Calculated properties

LuBi (Pm-3m, No. 221); DFT (LDA); volume of the conventional unit cell (2 atoms) 51.70 Å³; volume per atom 25.85 Å³